We ran DFT (r2SCAN) on Hf2N2Po (space group P42/nmc) and found that its Debye velocity v_D is 2.26 km/s, its fastest elastic wave speed in any crystal direction is 5.21 km/s, its slowest speed of sound in any crystal direction is 1.43 km/s, its acoustic impedance Z (polycrystal) is 42.2 MRayl and its κ_min (Cahill, 300 K) is 0.61 W m⁻¹ K⁻¹.
When AlGeO₃ (space group P3̄1m) is calculated with DFT (r2SCAN), the Debye velocity v_D is 4.63 km/s, the fastest elastic wave speed in any crystal direction is 8.99 km/s, the slowest speed of sound in any crystal direction is 3.17 km/s, the acoustic impedance Z (polycrystal) is 32.4 MRayl and the κ_min (Cahill, 300 K) is 1.36 W m⁻¹ K⁻¹.